Task: estimate the r2SCAN meta-GGA result for La$_4$IrSn intermetallic [P2$_1$/m].
Answer: Fermi-level density of states g(E$_F$) in the presence of SOC 0.70 per eV per atom

Task: estimate the r2SCAN meta-GGA result for BaAu$_6$Al intermetallic [R$\bar{3}$m].
Answer: Fermi-level density of states g(E$_F$) in the presence of SOC 0.23 per eV per atom

Task: estimate the r2SCAN meta-GGA result for SrAu$_2$In$_2$ intermetallic [P4/nmm].
Answer: Fermi-level density of states g(E$_F$) in the presence of SOC 0.43 per eV per atom

Q: What does r2SCAN meta-GGA give for Sc$_5$MnPt$_6$ intermetallic [Immm]?
A: The Fermi-level density of states g(E$_F$) in the presence of SOC is 0.48 per eV per atom and the E$_{coh}$ (SOC) is 5.69 eV/atom.

Q: What does r2SCAN meta-GGA give for VCu5Au6 [Immm]?
A: The Fermi-level density of states g(E$_F$) in the presence of SOC is 0.36 per eV per atom.

Task: estimate the r2SCAN meta-GGA result for InSn$_4$ intermetallic [Cmmm].
Answer: Fermi-level density of states g(E$_F$) in the presence of SOC 0.48 per eV per atom

Task: estimate the r2SCAN meta-GGA result for ZrIrPdCu intermetallic [Pmmm].
Answer: Fermi-level density of states g(E$_F$) in the presence of SOC 0.20 per eV per atom

Task: estimate the r2SCAN meta-GGA result for CoIrGaAl intermetallic [P4mm].
Answer: Fermi-level density of states g(E$_F$) in the presence of SOC 0.23 per eV per atom

Q: What does r2SCAN meta-GGA give for Ce$_2$Ir$_3$Ge$_5$ (cerium iridium germanide) [Ibam]?
A: The Fermi-level density of states g(E$_F$) in the presence of SOC is 0.63 per eV per atom.

Task: estimate the r2SCAN meta-GGA result for Ca$_3$RuIn$_3$Sn$_2$ intermetallic [P$\bar{6}$2m].
Answer: Fermi-level density of states g(E$_F$) in the presence of SOC 0.65 per eV per atom

Q: What does r2SCAN+rVV10 give for Sn4BiSb5 [I4/mmm]?
A: The Fermi-level density of states g(E$_F$) in the presence of SOC is 0.45 per eV per atom.

Q: What does r2SCAN meta-GGA give for KSbO3-type Bi$_3$Ir$_3$O$_{11}$?
A: The Fermi-level density of states g(E$_F$) in the presence of SOC is 0.30 per eV per atom.

Q: What does r2SCAN meta-GGA give for CuAu$_5$ intermetallic [Cmmm]?
A: The Fermi-level density of states g(E$_F$) in the presence of SOC is 0.29 per eV per atom.

Q: What does r2SCAN meta-GGA give for Au$_8$Zn$_3$In$_2$ intermetallic [Cmmm]?
A: The Fermi-level density of states g(E$_F$) in the presence of SOC is 0.36 per eV per atom.

Task: estimate the r2SCAN meta-GGA result for Tb$_3$Ir$_3$Ga$_8$ intermetallic [Immm].
Answer: Fermi-level density of states g(E$_F$) in the presence of SOC 0.43 per eV per atom

Task: estimate the r2SCAN meta-GGA result for CuAu4Zn2Sn [R-3m].
Answer: Fermi-level density of states g(E$_F$) in the presence of SOC 0.29 per eV per atom

Task: estimate the r2SCAN meta-GGA result for TaMnCoRu [F-43m].
Answer: Fermi-level density of states g(E$_F$) in the presence of SOC 0.24 per eV per atom and E$_{coh}$ (SOC) 5.69 eV/atom

Task: estimate the r2SCAN+rVV10 result for La4Sb2PS [P2/m].
Answer: Fermi-level density of states g(E$_F$) in the presence of SOC 0.30 per eV per atom

Q: What does r2SCAN meta-GGA give for Sr$_3$PtIn$_3$Ge$_2$ (strontium platinum indium germanide) [P$\bar{6}$2m]?
A: The Fermi-level density of states g(E$_F$) in the presence of SOC is 0.35 per eV per atom.

Task: estimate the r2SCAN meta-GGA result for Zr$_3$Co$_2$Ir intermetallic [Cmmm].
Answer: Fermi-level density of states g(E$_F$) in the presence of SOC 0.59 per eV per atom and E$_{coh}$ (SOC) 5.95 eV/atom

Task: estimate the r2SCAN meta-GGA result for Zr$_2$SnN (zirconium tin nitride) [R$\bar{3}$m].
Answer: Fermi-level density of states g(E$_F$) in the presence of SOC 0.45 per eV per atom

Task: estimate the r2SCAN+rVV10 result for La$_6$Sb$_2$AsSe$_3$ [C2/m].
Answer: Fermi-level density of states g(E$_F$) in the presence of SOC 0.40 per eV per atom

Q: What does r2SCAN meta-GGA give for SrAu4Ga8Si [P4mm]?
A: The Fermi-level density of states g(E$_F$) in the presence of SOC is 0.30 per eV per atom.

Q: What does r2SCAN meta-GGA give for LaIrAuGe$_2$ (lanthanum iridium gold germanide) [P4/nmm]?
A: The Fermi-level density of states g(E$_F$) in the presence of SOC is 0.48 per eV per atom.